DFT results

tin hafnium niobium sulfide (SnHfNb2S8) in No. 10; PBEsol+DMFT; γ 20.42 mJ/(mol K²)
manganese gallium silicide (Mn4GaSi3) in No. 146; PBEsol+DMFT; γ 72.192 mJ/(mol K²)
Ti2IrAl3 in R-3m; PBEsol+DMFT; γ 11.970 mJ/(mol K²)
V2Nb2CN3 in No. 65; PBEsol+DMFT; γ 14.192 mJ/(mol K²)
nickel cobalt germanide (NiCo4Ge2) in No. 166, +0.75% biaxial strain in the (0001) plane; PBEsol+DMFT; γ 36.414 mJ/(mol K²)
VAu2 intermetallic in No. 191; PBEsol+DMFT (remark: not the ground state); γ 16.446 mJ/(mol K²)
hafnium molybdenum tungsten silicide (Hf4MoWSi4) in No. 83; PBEsol+DMFT; γ 6.49 mJ/(mol K²)
Pt5Ni4, (001) film, about 8 Å thick ({210} on the underlying cubic axes), with Cu for the outermost Ni; PBEsol+DMFT; γ 46.692 mJ/(mol K²)
Y3Ru2In intermetallic in No. 123, +1% biaxial strain in the (110) plane; PBEsol+DMFT; γ 8.274 mJ/(mol K²)
gold copper gallium sulfide (AuCu2GaS4) in No. 42; PBEsol+DMFT (remark: doubtful: differences from other cells or methods may come from unequal k-meshes, smearings or other settings); γ 17.432 mJ/(mol K²)
Ta2Cr intermetallic in No. 139; PBEsol+DMFT; γ 9.843 mJ/(mol K²)
niobium chromium nitride (NbCrN) in No. 129; PBEsol+DMFT; γ 3.192 mJ/(mol K²)